DFT results

Cs3TcF7 in P4/mbm by DFT (r2SCAN) => closest Tc–F contact distance 1.94 Å, closest Cs–F contact distance 2.96 Å
Ga₃CuIr₄Y₂ in P4̄m2 by DFT (r2SCAN) => mean Bader basin volume V_Bader of Y 15.0 Å3, mean Bader basin volume V_Bader of Ir 23.2 Å3, mean Bader basin volume V_Bader of Cu 13.1 Å3, mean Bader basin volume V_Bader of Ga 13.1 Å3
Ta5Te2 in I4/mmm by r2SCAN+rVV10 => shear modulus 34.5 GPa, modulus of elasticity in tension 89.9 GPa, Poisson's ratio (μ) 0.30, D_calc 13 g/cc, inverse volume compressibility 65.2 GPa, universal anisotropy 4.5
Ba₄SeS₃ in Cmmm, valence-band holes by HSE06+SOC => thermopower S with 1e+18 carriers/cm³ at room temperature 541 μV K⁻¹, thermopower S with 1e+19 carriers/cm³ at room temperature 348 μV K⁻¹, thermopower S with 1e+20 carriers/cm³ at room temperature 182 μV K⁻¹, thermopower S with 1e+21 carriers/cm³ at room temperature 86 μV K⁻¹
AuPt₂La₂ in P4/mbm by DFT (r2SCAN) => interband part of Im ε(ω) at a photon energy of 3 eV 13, interband part of Im ε(ω) at a photon energy of 5 eV 8.0
La₂GeB₂O₈ in Pbcn by r2SCAN shifted to the HSE06 gap => a-axis refractive index at 589 nm 1.89, refractive index at 589 nm for light polarized along b 1.85, index of refraction along c at a wavelength of 589 nm 1.85
K₄OBrCl in Cmcm by r2SCAN+rVV10 shifted to the HSE06 gap => static refractive index n(0) 1.58, clamped-ion dielectric permittivity ε(∞) 2.51, n(589 nm) 1.63, Δn(λ → ∞) 0.019, optical anisotropy Δn (589 nm) 0.009, direct optical absorption onset E_onset at 1 μm⁻¹ 2.72 eV
AlNiPdHf in P3̄m1 by PBEsol+DMFT => largest paramagnetic-state d-shell local moment at long times 0.024 μ_B, maximum instantaneous local moment of a d shell 1.023 μ_B, quasiparticle mass renormalisation 1.050
Ni6SiSe2 in I4mm by DFT (r2SCAN) => theoretical Eg 0.00 eV
MoGeO2 in R-3m, -2% uniaxial strain along [11-20] by DFT (r2SCAN) => minimum optical phonon frequency ω_min at the Γ point (imaginary modes negative) 80.78 cm^-1
GaO in P41212, at 600 K by DFT (r2SCAN) => a-axis κph within one 100 nm crystallite 2.5 W/(m K), b-axis κph within one 100 nm crystallite 2.5 W/(m K), intragrain lattice thermal conductivity along c for a grain size of 100 nm 3.7 W/(m K)
BiSnCaBaO₆ in F4̄3m, at 6 GPa by OFR2 => DOS near EF (about ±0.2 eV) 0.102 states/eV per atom